Calculations on Ag<sub>3</sub>TaS<sub>2</sub>Te<sub>2</sub> in C2 with r²SCAN yield a lowest zone-center optical phonon frequency (negative if imaginary) of 24.26 cm⁻¹. Calculations on the O 1s core level of LaRh4O8 in R-3m (reference: IrO2, in space group 136) with r²SCAN yield a binding energy E<sub>B</sub> (E<sub>F</sub> = 0) of 529.30 eV, a XPS chemical shift of -0.70 eV, an initial-state contribution to the core-level shift of -0.80 eV and a screening contribution to ΔE<sub>B</sub> of 0.11 eV. Calculations on TiV<sub>3</sub>Ru<sub>4</sub> in Pmmm with r²SCAN + SOC yield a net spin magnetization of 0.26 T. With r²SCAN+rVV10, we obtain for Al<sub>23.6</sub>Hf<sub>13.9</sub>Si<sub>4.6</sub>O<sub>29</sub>N<sub>29</sub> glass (remark: a learned potential made the glass) a harmonic vibrational heat capacity per unit mass at 500 K of 0.512 J/g·K and a harmonic vibrational heat capacity per unit mass at 600 K of 0.538 J/g·K. With GGA-PBEsol, we obtain for CaMgAu<sub>5</sub> in I-4m2 a calculated electronic band gap of 0.00 eV. Calculations on RbVWO6 in P312 with r²SCAN yield a formation enthalpy of -2.35 eV per atom. Calculations on CoWAs<sub>2</sub> in P6<sub>3</sub>/mmc with GGA-PBEsol yield an atomic volume of 14.6 Å3/atom. With HSE06 + SOC, we obtain for electrons in K<sub>3</sub>Cu<sub>3</sub>P<sub>2</sub> in R-3m a (PF/τ)_max (300 K) of 11 ×10¹⁰ W/(m K² s), a (PF/τ)_max (600 K) of 38 ×10¹⁰ W/(m K² s) and a (PF/τ)_max (900 K) of 68 ×10¹⁰ W/(m K² s). Calculations on MoPt3 in Pmmn with r²SCAN+SOC yield a calculated electronic band gap of 0.00 eV. Calculations on monoclinic Lu2OIBr in C2/m with vdW-DF2 yield a calculated lowest direct band-gap energy E<sub>dir</sub> of 0.261 eV. With r²SCAN+rVV10, we obtain for 27R-SiC a formation enthalpy of -0.32 eV per atom. Experiment gives SiC (phase not stated) a formation enthalpy of -65.3 kJ/mol (298 K, marked uncertain). Calculations on Cu<sub>3</sub>In<sub>2</sub>(PO<sub>4</sub>)<sub>4</sub> in P2<sub>1</sub>/c with r²SCAN yield an energy separation to the next valence band of the same spin of 0.01 eV.